First-principles data

Formula, Space group, Case, Method, Result
InGa7P6Sb2, Pm, "Ge substituting for Sb (next to 3 Ga and 1 In), 1 in 4", MACE-MPA-0+D3(BJ) (machine-learned potential), energy of substitution 0.10 eV
AgC4O2Br2, "P2_1/c, #14", -, DFT-HSE06, calculated Eg 4.01 eV
Mg25Sn2Te27, Cm, close pair, DFT-PBEsol, binding energy Eb of the defect pair (negative for attraction) -0.028 eV
delta-Al3Ni2, -, "Bi dopant on an Al site (6-fold site), 1/18 substitution", DFT-r2SCAN, density of states N(E) averaged over approximately EF ± 0.4 eV 0.251 states/eV per atom